Simulation summary

According to MACE-MPA-0 (machine-learned potential), Sn3Cd3Se5Te in P3m1 has a volume of 26.5 Å³/atom. At the r2SCAN + SOC level, O1 Si1 Sr3 in Pnma (remark: The undoped crystal's own electrons and holes change the coefficient by 10 μV/K or more up to 10¹⁸ per cm³ at 600 K and up to 10¹⁹ at 900 K, and the second set's often at heavier doping and lower temperature too. Those values hang on the gap, and on giving electrons and holes the same relaxation time. r2SCAN usually makes a gap too narrow. HSE06 gives these bands a gap of 0.71 eV) shows a σ/τ (undoped, 300 K) of 7.5e-05 ×10¹⁸ per Ω m s, a σ/τ (undoped, 600 K) of 0.033 ×10¹⁸ per Ω m s and a σ/τ (undoped, 900 K) of 0.33 ×10¹⁸ per Ω m s.